formula; system; method; metastable charge-state transition level (-1/-2) referenced to the VBM [eV]
baddeleyite-type HfO₂; C–Sn complex (CO–SnHf); r²SCAN; 2.30